First-principles data

r2SCAN predicts that La2RhIr4Ge3 (P-4m2) has an interband part of Im ε(ω) at a photon energy of 0.5 eV of 67, an interband part of Im ε(ω) at a photon energy of 0.75 eV of 34, an interband part of Im ε(ω) at a photon energy of 1 eV of 32, an interband part of Im ε(ω) at a photon energy of 1.25 eV of 33, an interband part of Im ε(ω) at a photon energy of 1.5 eV of 30 and an interband part of Im ε(ω) at a photon energy of 2 eV of 17.

PBEsol predicts that CdAg5 (P4/mmm, No. 123) has a ΔHf of -0.02 eV atom⁻¹.

r2SCAN+rVV10 predicts that SrCaN (P3m1) has a shortest Ca–N bond length of 2.45 Å and a shortest Sr–N bond length of 2.56 Å.

r2SCAN+rVV10 shifted to the HSE06 gap predicts that Cu2MgSnTe4 (I-42m, No. 121) has a n⊥c (λ = 589 nm) of 2.77 and a refractive index at 589 nm for light polarized along c of 3.06.

isotropic Eliashberg theory in r2SCAN gives TiNb2C3 (C2/m, No. 12) a Tc (iso. Eliashberg, r2SCAN, incl. any SOC correction) of 8.1 K.

PBEsol gives TlAu3S2 (P-3m1) an average volume per atom of 24.4 Å³/atom.

r2SCAN+rVV10 predicts that C11H10N2O2S2 (P-1, No. 2) has a first-order pressure coefficient of the electronic gap of -204 meV/GPa, a calculated ∂Eg/∂(ln V) of 2.65 eV, a calculated change in the smallest direct energy gap per unit volumetric strain of 1.74 eV and a bulk modulus under hydrostatic loading of 13.0 GPa.

r2SCAN+U+rVV10 gives Ca2MnO3Cl (P4/nmm, No. 129) a valence-band hole effective mass within the ab plane of 7.9 m₀ and an effective mass of holes in the c direction of 10 m₀.

r2SCAN+rVV10 gives Co2Ga2Se5 (P-3m1, No. 164) a density of states within about 0.2 eV of the Fermi energy of 0.174 states/eV per atom, a spin polarization P close to the Fermi level of 96.76 %, a polycrystalline shear modulus in the Voigt-Reuss-Hill approximation of 25.29 GPa, a Young's modulus (Voigt–Reuss–Hill average) of 64.21 GPa, a c11 of 119.8 GPa and a c12 of 38.56 GPa.

HSE06 gives VP3O9 (P212121, No. 19) a calculated E_gap of 3.41 eV.

HSE06 gives the nitrogen-sulfur pair (N(O)–S(O)) in ZnO (remark: N_O–S_O can rearrange into a lower defect; shallow levels aren't counted) a most negative stable charge state of -1 e.

r2SCAN+rVV10 with dielectric-dependent hybrid r2SCAN band edges gives CdGeAs2(110) covered by CuInSe2(110) (remark: not checked against measurements) a valence band offset (CuInSe2 relative to CdGeAs2) of -0.28 eV and a conduction band offset (CuInSe2 relative to CdGeAs2) of 0.04 eV.